DFT results

At the GFN1-xTB (tight binding) level, GeBi2SeTe3 [R3m] (+1.2% biaxial strain in the (11-20) plane) shows a min. optical phonon freq. at Γ (imag. as negative) of 31.82 1/cm.
According to rVV10, Cu2CrS4 [P-42m] (+2% biaxial strain in the (001) plane) has a min. optical phonon freq. at Γ (imag. as negative) of 89.13 1/cm.